Within DFT (r2SCAN), La2Ni3RuAs4 [P-4m2] is found to have an electronic DOS at the Fermi energy of 0.31 per eV per atom.